When cubic PtIrCu2 (Fm-3m, No. 225) is calculated with TM, the conventional cell volume is 207.1 Å³ and the number of atoms in the cell is 16.
We ran DFT (PBEsol) on orthorhombic Mg2(BO3)F (Pnma, No. 62) and found that its conventional cell volume is 273.3 Å³, its number of formula units Z is 4 and its volume per atom is 9.760 Å³.